First-principles data

Task: estimate the LAK result for TaMoReSe6 (Cm) (+1.5% shear strain between [001] and [010]).
Answer: calculated band gap 0.7 eV

Q: What does PBEsol give for Sr$_4$Zn$_8$SnGeSi$_6$ (I$\bar{4}$2m) (under an applied pressure of 5 GPa)?
A: The calculated band gap is 0.0 eV.

Task: estimate the PBEsol result for rock-salt CdS (Fm$\bar{3}$m) (+1% biaxial strain parallel to (110)) (remark: doubtful: the gap is so narrow that the bands may be crossed or inverted).
Answer: calculated band gap 0.0 eV
Experiment gives unstrained CdS (wurtzite, P63mc) a band gap of 2.41 eV (direct).

Q: What does DD-r2SCANH give for K$_2$SrOsO$_6$ (Fm$\bar{3}$m)?
A: The calculated band gap is 3.0 eV.

Q: What does an optimally tuned hybrid with spin-orbit coupling give for BaGe$_7$N$_{10}$ (Pc)?
A: The calculated band gap is 4.2 eV.

Q: What does HSE06 give for MnRh2IrS8 (P2/m)?
A: The calculated band gap is 0.0 eV.

Task: estimate the RS-DDH result for C$_2$HgN$_2$ (I$\bar{4}$2d).
Answer: calculated band gap 8.1 eV

Task: estimate the r2SCAN result for Mg2Au5Zn (Pbam).
Answer: calculated band gap 0.0 eV

Task: estimate the r2SCAN result for AcHF$_4$ (Cmcm).
Answer: calculated band gap 8.0 eV

Q: What does mTASK give for AsFBr₂ (#8) (lattice fixed to that of AsFCl₂)?
A: The calculated band gap is 3.6 eV.

Task: estimate the HSE06 result for BiCmRu$_2$O$_7$ (Imma).
Answer: calculated band gap 0.8 eV

Q: What does HSEsol give for ZnAgAl$_2$ (P4/mmm)?
A: The calculated band gap is 0.0 eV.

Task: estimate the PBE0 result for BaPdS$_3$ (P6$_3$/mmc).
Answer: calculated band gap 1.6 eV

Task: estimate the r2SCAN result for SrPd$_4$Ga$_2$ (P4$_2$/mnm).
Answer: calculated band gap 0.0 eV

Task: estimate the HSE06 result for a thin film exposing the (11$\bar{2}$0) face of KCuTe (~11 Å thick, indexed on the ordered crystal's axes, outermost K replaced by Rb).
Answer: calculated band gap 2.2 eV

Task: estimate the HSE06 result for CsMgInCl$_6$ (P312).
Answer: calculated band gap 5.4 eV

Q: What does HSE12s give for Y$_2$TeSe (R3m) (ε = +1.5% along [11$\bar{2}$0], all other strain components zero)?
A: The calculated band gap is 0.0 eV.

Task: estimate the HSE06 result for C$_{14}$H$_{13}$NO$_6$ (P$\bar{1}$).
Answer: calculated band gap 2.5 eV

Q: What does r2SCAN+D3(BJ) give for AuS$_2$Br (C222$_1$)?
A: The calculated band gap is 1.1 eV.

Q: What does HSE12s give for ScMgAlO$_4$ (R3m)?
A: The calculated band gap is 6.5 eV.

Task: estimate the r2SCAN+rVV10 result for Hg$_2$CdSe$_2$S (Cmc2$_1$).
Answer: calculated band gap 0.1 eV

Task: estimate the HSE06 result for RhBO$_3$ (R$\bar{3}$c).
Answer: calculated band gap 3.1 eV

Task: estimate the HSE06+D3 result for CuGa$_{15}$S$_{16}$ (P3m1).
Answer: calculated band gap 0.9 eV

Q: What does r2SCAN give for KAlP$_4$O$_{12}$ (C2/m)?
A: The calculated band gap is 6.2 eV.

Task: estimate the HSE06 result for Rb$_3$Na$_2$HgF$_9$ (P$\bar{3}$m1).
Answer: calculated band gap 0.5 eV

Task: estimate the r2SCAN result for Co$_2$TiGa (I4/mmm).
Answer: calculated band gap 0.0 eV

Q: What does r2SCAN give for Li$_2$MgBr$_2$Cl$_2$ (Cmmm)?
A: The calculated band gap is 5.9 eV.

Q: What does HSEsol give for AlB$_3$P$_2$As$_2$ (P3m1) (-1% biaxial strain parallel to (0001))?
A: The calculated band gap is 0.0 eV.

Task: estimate the WC result for AlN (F$\bar{4}$3m) (+3% [110]/[001] shear strain).
Answer: calculated band gap 3.1 eV
In the lab, unstrained AlN (zincblende, F-43m) shows a band gap of 5.4 eV (indirect).

Task: estimate the HSE06 result for ZrS$_2$I$_2$ (P$\bar{1}$).
Answer: calculated band gap 2.0 eV

Q: What does HSE06 give for ScMgPtIn (F$\bar{4}$3m)?
A: The calculated band gap is 0.0 eV.

Task: estimate the r2SCAN+rVV10 result for KPtIn$_3$ (Pnma).
Answer: calculated band gap 0.0 eV